Simulation summary

Ba3TiAl2O9 in P-3m1; DFT (PBEsol); unit-cell volume (15 atoms): 180.9 Å³